Calculated properties

Crystal & Space group & System & Theory & Defect formation energy at mid-gap [eV] \\
\hline
Ag2BeSnSe4 & I-4 & Cr_Sn, at the defect's most favorable μ limit & r²SCAN+rVV10 with HSE06 band edges & 1.28 \\